{"compound": "Al4CdSb4S", "space_group": "No. 160", "method": "r²SCAN and r²SCAN+rVV10", "remark": "signs depend on the cell's orientation", "electrons' part of the Pockels coefficient (r33) [pm/V]": 3.10, "electrons' part of the Pockels coefficient (r22) [pm/V]": -1.91, "electrons' part of the Pockels coefficient (r13) [pm/V]": -1.44, "electrons' part of the Pockels coefficient (r51) [pm/V]": -1.45}
{"compound": "IrPS", "space_group": "No. 198", "method": "r2SCAN", "remark": "signs depend on the cell's orientation", "electrons' part of the Pockels coefficient (r41) [pm/V]": 0.04}
{"compound": "KZn2BO3Br2", "space_group": "No. 155", "method": "r2SCAN", "remark": "signs depend on the cell's orientation", "electrons' part of the Pockels coefficient (r11) [pm/V]": 0.41, "electrons' part of the Pockels coefficient (r41) [pm/V]": 0.00}
{"compound": "Ag2BaSiSe4", "space_group": "No. 121", "method": "r²SCAN and r²SCAN+rVV10", "remark": "signs depend on the cell's orientation", "electrons' part of the Pockels coefficient (r41) [pm/V]": 0.97, "electrons' part of the Pockels coefficient (r63) [pm/V]": 0.80}